First-principles data

compound, space group, method, result
rhombohedral NiCu2Al, "R-3m, rhombohedral", PBEsol, "volume of the conventional unit cell (hexagonal axes, Z = 3) 143.4 Å³"
monoclinic Ba4IrO7, "C2, monoclinic", r2SCAN, volume of the conventional unit cell (Z = 2) 411.1 Å³